* MgZn2-type YbMg<sub>2</sub>: r²SCAN PDOS(E<sub>F</sub>) of ytterbium 5d orbitals per eV per atom of Yb 0.90, PDOS(E<sub>F</sub>) of ytterbium 4f orbitals per eV per atom of Yb 1.04
* Rb<sub>2</sub>Pu<sub>2</sub>TiSe<sub>6</sub> (C2/m): r2SCAN+rVV10 depth of the other spin channel's band edge below the valence band maximum 1.24 eV, opposite-spin conduction band edge above the CBM 0.34 eV
* rock-salt ZnO (Fm-3m): DD-RSH-CAM theoretical energy band gap 3.72 eV; vs experiment: ZnO (wurtzite, P63mc): band gap = 3.35 eV (300 K, direct)
* Sc<sub>4</sub>CuAuC<sub>2</sub> (P-6m2): r²SCAN DOS at E<sub>F</sub> with SOC 0.54 per eV per atom
* orthorhombic MnCoGe, absolute temperature 600 K: r²SCAN median free path of the heat carriers 8.7 nm, median heat-carrier speed 2.4 km/s, median τ of heat-carrying phonons 3.5 ps
* alpha-quartz SiO2 (P3221), C on O's site next to F on O's site: r²SCAN (remark: the host may rearrange around C_O–F_O(+3); C_O–F_O(+3) may not be converged) metastable (3+/2+) CTL above the VBM 0.30 eV
* HoH3 (P-3c1): r²SCAN rigidity modulus 61.2 GPa, Young's modulus of elasticity 149 GPa, negative ratio of transverse to axial strain 0.21, mass density 7.53 g/cm^3, bulk modulus B 86.1 GPa, universal elastic anisotropy (A<sub>U</sub>) 0.52; vs experiment: density = 7.4 g/cm³ (hexagonal), bulk modulus = 87 GPa (hexagonal (hcp metal sublattice), pressure derivative fixed at 4, equation of state fit)
* RhPtZnAl (P4mm): r²SCAN electric field gradient V<sub>zz</sub> at Al 0.20 ×10²¹ V/m², electric field gradient asymmetry η at the aluminum nucleus 0.00, size of the Al NMR quadrupolar coupling C<sub>Q</sub> 0.721 MHz, highest nuclear quadrupole resonance frequency of aluminum 0.216 MHz
* Zr<sub>2</sub>BS MAX phase: r²SCAN ⟨q<sub>Bader</sub>⟩(Zr) 1.74 e, ⟨q<sub>Bader</sub>⟩(B) -2.10 e, ⟨q<sub>Bader</sub>⟩(S) -1.39 e
* cubic BAs, pair made of an As-on-B antisite and C at the As position (As<sub>B</sub>–C<sub>As</sub>): r²SCAN (remark: As_B–C_As(0) can rearrange into a lower defect; As_B–C_As can rearrange into a lower defect) pairing energy for As<sub>B</sub>[+] + C<sub>As</sub>[-] → (As<sub>B</sub>-C<sub>As</sub>)[0] (> 0 is attractive) 1.57 eV
* Sc<sub>3</sub>CoIn<sub>2</sub> (P4/mmm): MACE-MPA-0 (machine-learned potential) (remark: without LO-TO splitting) maximum zone-center phonon frequency (no LO-TO splitting) 232 cm⁻¹
* Ca<sub>2</sub>Bi<sub>2</sub>O<sub>7</sub> (Imma), n-type carriers: HSE06+SOC thermoelectric power (TEP) at 600 K with doping of 1e+18 per cubic centimetre -430 uV/K, thermoelectric power (TEP) at 600 K with doping of 1e+19 per cubic centimetre -238 uV/K, thermoelectric power (TEP) at 600 K with doping of 1e+20 per cubic centimetre -84 uV/K
* DyAl<sub>3</sub>, (111)-oriented film, thickness ≈ 7 Å, Li substituted for the outermost Dy: GGA-PBEsol theoretical energy band gap 0.00 eV
* Ta<sub>6</sub>RuRh<sub>5</sub> (Immm): r²SCAN imaginary part of the interband dielectric function at 3 eV 21, imaginary part of the interband dielectric function at 5 eV 12
* ordered Hf<sub>0.5</sub>Ti<sub>0.5</sub>SiC<sub>2</sub> (P3m1): MS0 average volume per atom 12.4 Å³/atom
* AlVO<sub>3</sub> (P-1): r2SCAN+U shortest Al–O bond length 1.85 Å, shortest V–O bond length 1.97 Å
* CoMnNi<sub>4</sub> (Pm): HSE DOS within ~0.2 eV of E<sub>F</sub> 0.230 states/eV per atom, degree of spin polarisation around E<sub>F</sub> -4.78 %, largest single-site spin moment (m<sub>max</sub>) 3.799 μB
* TmPtAl (Pnma): r²SCAN ⟨q<sub>Bader</sub>⟩(Tm) 1.63 e, ⟨q<sub>Bader</sub>⟩(Pt) -3.21 e, ⟨q<sub>Bader</sub>⟩(Al) 1.57 e
* Cs<sub>2</sub>HfF<sub>6</sub> (P-3m1), Al at the Hf position (Al<sub>Hf</sub>): r2SCAN with HSE06 band edges (remark: further charges may be stable) N<sub>unpaired</sub> (q = 0) 1, N<sub>unpaired</sub> (q = -1) 0.00
* Mg<sub>6</sub>La<sub>4</sub>LiAg (Fmm2): SevenNet-l3i5 (machine-learned potential) average volume per atom 27.6 Å³/atom
* NaBiTe<sub>2</sub> (R-3m): r2SCAN shifted to the HSE06 gap+SOC theoretical absorption threshold measured from the band-gap energy 0.12 eV, direct optical absorption onset E<sub>onset</sub> at 10 μm⁻¹ 1.23 eV, direct-transition absorption coefficient α(589 nm) 31 per μm, ideal solar cell efficiency for a 0.5 μm thick absorber with direct absorption only 24.7 %
* AlN (F-43m), Si at the N position (Si<sub>N</sub>), Δμ at the growth limit of lowest defect ΔH<sub>f</sub>: r2SCAN with HSE06 band edges (remark: further charges may be stable) formation energy with the Fermi level at midgap 5.81 eV
* Mo4InAlC2 (P-6m2): r²SCAN electronic density of states at the Fermi level N(E<sub>F</sub>) 0.53 per eV per atom
* Hf<sub>2</sub>Zn<sub>2</sub>In (P4/mbm): r²SCAN average volume per atom 18.4 Å³/atom
* InAlS<sub>3</sub> (Cmc2<sub>1</sub>): r2SCAN and r2SCAN+rVV10 ε(0) 11.3
* Ti<sub>4</sub>Ge<sub>2</sub>N<sub>3</sub> (R-3m): r²SCAN mass density 5.86 g/cm^3, energy relative to competing phases 69 meV per atom, cohesive energy (E<sub>coh</sub>) 5.92 eV/atom, DOS at E<sub>F</sub> 0.45 per eV per atom
* CdZn3SnO6 (R3m): AM05 theoretical energy of the lowest unoccupied state relative to the highest occupied state 0.000 eV
* MnSn<sub>3</sub> (P-1): r²SCAN electric field gradient V<sub>zz</sub> at Mn -0.97 ×10²¹ V/m², electric field gradient asymmetry η at the manganese nucleus 0.56, size of the Mn NMR quadrupolar coupling C<sub>Q</sub> 7.76 MHz, highest nuclear quadrupole resonance frequency of manganese 2.21 MHz
* Na<sub>2</sub>Li<sub>3</sub>InO<sub>4</sub> (C2): GGA-PBEsol direction-averaged optical dielectric constant 3.647, isotropically averaged refractive index n(λ → ∞) 1.910
* ScGaO<sub>3</sub> (C2/c), absolute temperature 600 K: r²SCAN 3rd-order/2nd-order force ratio in percent for thermal displacements with classical statistics 22, percentage contribution of four-phonon processes to the scattering of heat-carrying phonons 7, percentage contribution of tunneling to thermal conductivity 10
* CaBi<sub>2</sub>O<sub>4</sub> (P1): r²SCAN mass density 7.19 g/cm^3, energy relative to competing phases 24 meV per atom, cohesive energy (E<sub>coh</sub>) 4.42 eV/atom
* YIrGa<sub>4</sub>Al (P4/mmm): r²SCAN maximum ρλ over the transport axes 23.4 ×10⁻¹⁶ Ω m²